DFT results

Sr2InPbP (P21/m)
functional: r2SCAN+rVV10
cell volume V: 325.7 Å³
number of atoms in the cell: 10
volume per atom: 32.57 Å³

tin platinum sulfide (SnPtS$_{4}$) (C2/m, #12)
functional: LDA
unit-cell volume (12 atoms): 236.3 Å³

In$_{3}$PAs$_{2}$ (P3m1, #156)
functional: LDA
volume of the unit cell: 158.3 Å³
number of atoms in the cell: 6

LiThNS (P4/nmm, #129)
functional: r2SCAN
unit cell volume (8 atoms): 141.0 Å³

cadmium mercury zinc selenide (Cd$_{2}$Hg$_{3}$Zn$_{3}$Se$_{8}$) (P3m1, #156)
functional: PET-MAD-S 1.6 (machine-learned potential)
cell volume: 428.9 Å³
number of formula units Z: 1

KICl$_{2}$ (potassium dichloroiodate) (Amm2, #38)
functional: r2SCAN
unit cell volume: 312.6 Å³
number of formula units Z: 2

scandium indium nitride (Sc$_{2}$InN$_{2}$) (R3m, #160)
functional: r2SCAN
volume of the conventional unit cell (hexagonal axes): 228.9 Å³
number of formula units Z: 3

Li$_{2}$HfZrIr$_{2}$Ge$_{2}$ (P-4m2, #115)
functional: r2SCAN
conventional cell volume (8 atoms): 121.3 Å³